Calculated properties

PBE+D3(BJ) predicts that S2 Se2 Sn1 Zr1 (space group P3m1, no. 156) has a conventional cell volume (6 atoms) of 141.5 Å³ and a volume per atom of 23.59 Å³.

r2SCAN meta-GGA gives MnPd2Pt (space group P4/mmm) a unit cell volume (Z = 1) of 59.48 Å³.

SevenNet-l3i5 (machine-learned potential) predicts that rutile MgF2 (space group P42/mnm, no. 136) has a unit cell volume of 67.79 Å³ and a number of formula units Z of 2.

r2SCAN meta-GGA predicts that Mn2Al13 (space group P-1) has a volume of the unit cell (15 atoms) of 233.7 Å³.

rev-vdW-DF2 gives Mg1 O3 Pb2 (space group P4mm, no. 99) a unit cell volume (Z = 2) of 219.6 Å³.

r2SCAN meta-GGA gives Cs1 Hg1 Na4 (space group I4/mcm, no. 140) a unit cell volume (Z = 4) of 1120 Å³ and a volume per atom of 46.68 Å³.

r2SCAN meta-GGA gives Ca2 Ta1 Te4 (space group P-1, no. 2) a volume of the unit cell (Z = 11) of 2438 Å³.

DFT-LDA gives Ag1 Ta3 (space group Pm-3n, no. 223) a unit cell volume (8 atoms) of 135.4 Å³ and a volume per atom of 16.93 Å³.

r2SCAN+rVV10 predicts that Al2 O4 Sr1 (space group Ama2, no. 40) has a volume of the conventional unit cell of 381.5 Å³, a number of atoms in the cell of 28 and a volume per atom of 13.62 Å³.

HSE06 hybrid DFT predicts that Rh1 Ta4 (space group I4/m, no. 87) has a cell volume V (Z = 2) of 170.5 Å³ and a volume per atom of 17.05 Å³.

r2SCAN meta-GGA predicts that Cd2 Hg1 S2 Te1 (space group I-4m2, no. 119) has a cell volume (12 atoms) of 343.6 Å³ and a volume per atom of 28.64 Å³.

MACE-MPA-0 (machine-learned potential) predicts that NbCo2Al (space group P4/mmm) has a volume of the conventional unit cell of 52.14 Å³ and a number of atoms in the cell of 4.

r2SCAN+rVV10 predicts that Te3 W2 (space group P-31c, no. 163) has a cell volume (Z = 6) of 817.5 Å³ and a volume per atom of 27.25 Å³.

r2SCAN+rVV10 predicts that AcN (space group P63mc) has a volume of the conventional unit cell (Z = 2) of 98.60 Å³.

PET-OMAD-S (machine-learned potential) gives Ag3 Cu2 Pd2 (space group Cm, no. 8) a cell volume V of 203.6 Å³ and a number of formula units Z of 2.

r2SCAN meta-GGA predicts that Mg2FeH6 (space group Fm-3m) has a unit-cell volume of 255.4 Å³, a number of formula units Z of 4 and a volume per atom of 7.096 Å³.